Simulation summary

* LiH3N3C3S3Cl in No. 160: PBEsol0 unit cell volume (hexagonal axes) 673.4 Å³, number of formula units Z 3
* Be8Sn7SiAs16 in I-4: r2SCANh unit cell volume 1387 Å³, number of atoms in the cell 64
* Ba2 Ge1 Se4 in No. 11: DFT (PBE) unit cell volume 446.2 Å³, number of formula units Z 2, volume per atom 31.87 Å³
* L12 NbZn3: DFT (PBEsol) unit cell volume 58.34 Å³, number of atoms in the cell 4, volume per atom 14.59 Å³
* Hf3 S1 in No. 63: r2SCAN meta-GGA unit cell volume (16 atoms) 299.8 Å³
* rhombohedral K2Sn2O3: r2SCAN meta-GGA unit cell volume (hexagonal axes) 447.2 Å³, number of formula units Z 3
* Hf1 In1 Rh1 Ru1 in No. 216: DFT (PBEsol) unit cell volume (Z = 4) 260.0 Å³
* Co1 Mn2 Ni1 in No. 225: r2SCAN meta-GGA unit cell volume 191.5 Å³, number of atoms in the cell 16, volume per atom 11.97 Å³